At the r2SCAN+rVV10 level, NbSeSCl2 in C2/m shows a cell volume (Z = 4) of 451.4 Å³. According to PET-OMat-S (machine-learned potential), VW₂Ti₃N₆ in Amm2 has a cell volume V of 231.3 Å³ and a number of atoms in the cell of 24.